Computed values

Q: What does r2SCAN+U give for CaLaTiO4 (space group Aem2)?
A: The energy above hull is 77 meV/atom and the density is 5.11 g/cm³.

Q: What does r2SCAN+rVV10 give for Ca6As3P (space group P21/c)?
A: The energy above hull is 55 meV/atom, the cohesive energy is 3.92 eV/atom and the density is 2.87 g/cm³.

Q: What does r2SCAN+rVV10 give for Cs<sub>5</sub>I<sub>3</sub>Br<sub>2</sub> (space group C2/m, No. 12)?
A: The energy above hull is 46 meV/atom, the cohesive energy is 2.98 eV/atom, the density is 3.82 g/cm³ and the formation energy with spin-orbit coupling is -1.851 eV/atom.

Q: What does r2SCAN+rVV10 give for C<sub>12</sub>H<sub>32</sub>O<sub>22</sub>Yb<sub>2</sub> (space group P-1, No. 2)?
A: The energy above hull is 57 meV/atom, the cohesive energy is 4.52 eV/atom, the density is 2.53 g/cm³ and the formation energy with spin-orbit coupling is -1.072 eV/atom.